First-principles data

- MgLiBN₂ (#119): BLYP cell volume V 130.3 Å³, number of formula units Z 2
- MgCu₅O₈ (#216): DFT (r2SCAN) unit cell volume 562.8 Å³, number of atoms in the cell 56
- BiInS3 (Cm): PBE+D3(BJ) unit cell volume (Z = 4) 472.0 Å³, volume per atom 23.60 Å³
- Cs2SnBr3I3 (R3m): DFT (PBEsol) unit cell volume (hexagonal axes) 1071 Å³, number of formula units Z 3, volume per atom 39.66 Å³
- anti-Ruddlesden–Popper Ca₄As₂O (#139): DFT (PBE) unit cell volume 323.1 Å³, number of formula units Z 2, volume per atom 23.08 Å³
- WHfO₄ (#4): PET-OMAD-S (machine-learned potential) conventional cell volume (Z = 2) 129.0 Å³
- AuSbS2 (P3m1): DFT (PBEsol) unit cell volume 100.9 Å³, number of atoms in the cell 4, volume per atom 25.22 Å³
- HeLaOBr (#129): r2SCAN+rVV10 unit-cell volume 189.8 Å³, number of atoms in the cell 8
- Ga₂PtPdLa (#129): DFT (r2SCAN) volume of the unit cell (Z = 2) 195.7 Å³
- AlGa₃N₃As (#156): DFT-LDA unit-cell volume (8 atoms) 105.9 Å³, volume per atom 13.24 Å³
- BaGe2Te3 (P-3m1): DFT (PBEsol) unit cell volume 184.2 Å³, number of atoms in the cell 6, volume per atom 30.69 Å³
- CoSi₂ (#123): rVV10 conventional cell volume 38.57 Å³, number of atoms in the cell 3
- inverse Heusler CoFe₂Si: rVV10 cell volume V (Z = 4) 177.9 Å³
- IrCsSe₂ (#194): PET-MAD-S 1.6 (machine-learned potential) cell volume 203.8 Å³, number of atoms in the cell 8
- RaSnS3 (Pnma): r2SCAN+rVV10 volume of the unit cell 512.6 Å³, number of formula units Z 4
- ThNF (#166): hybrid DFT (HSE06) unit cell volume (hexagonal axes, 18 atoms) 280.9 Å³
- Au₂NiSi (#119): PET-OMat-S (machine-learned potential) conventional cell volume 120.2 Å³, number of formula units Z 2
- Ce₃AsS₅Cl₂ (#9): DFT (r2SCAN) unit cell volume 1081 Å³, number of formula units Z 4
- Ta₄Mg₅ (#139): DFT (r2SCAN) volume of the conventional unit cell (18 atoms) 355.0 Å³, volume per atom 19.72 Å³
- Sn₃CdSe₄ (#221): DFT-LDA unit cell volume (8 atoms) 195.4 Å³
- Al₂Cu₂PtIrHf₂ (#115): SG4 unit cell volume 121.9 Å³, number of atoms in the cell 8
- Sn₂Au₂CoIn (#71): DFT (PBE) unit-cell volume (12 atoms) 244.9 Å³
- ZnCu₂CdBa (#119): r2SCAN+SOC cell volume V 216.7 Å³, number of atoms in the cell 10
- Zr₈Hf (#139): DFT (r2SCAN) conventional cell volume (18 atoms) 418.7 Å³
- ZnSrO₂ (#62): SevenNet-0 (machine-learned potential) unit-cell volume 228.4 Å³, number of atoms in the cell 16, volume per atom 14.28 Å³
- Ti₃TaC₄ (#215): PET-OMat-S (machine-learned potential) conventional cell volume 108.1 Å³, number of formula units Z 1
- LaGeAl (P-6m2): DFT-LDA volume of the unit cell 66.95 Å³, number of formula units Z 1
- Ni₃S₂ (#155): DFT (PBEsol) volume of the conventional unit cell (hexagonal axes, Z = 3) 192.6 Å³
- GaHg₂CuS₄ (#121): r2SCAN+rVV10 volume of the unit cell 347.7 Å³, number of formula units Z 2
- GaLiGeSe₄ (#82): MACE-MPA-0 (machine-learned potential) cell volume (Z = 2) 358.5 Å³
- IrZr₂ (#140): SevenNet-l3i5 (machine-learned potential) unit-cell volume (12 atoms) 245.3 Å³
- HfAg₂Cs₂Te₄ (#21): r2SCAN+rVV10 cell volume V 649.4 Å³, number of atoms in the cell 18